{"compound": "tetragonal CuInS2(110) covered by cubic HgF2(110)", "method": "r²SCAN+rVV10", "work per unit area to separate the interface into two free surfaces [J/m^2]": 1.44, "minimum distance across the interface d_min [Å]": 2.04}